DFT results

Compound; Symmetry; Case; Method; Band gap Eg used in the calculation (HSE06 including spin–orbit interaction, overlap counted as negative) [eV]
rhombohedral tetraarsenic trisulfide (As₄S₃); R3m, no. 160; temperature: 600, bands: hse06, doping: 21; r2SCAN's bands fitted to HSE06's (with spin-orbit coupling); 2.61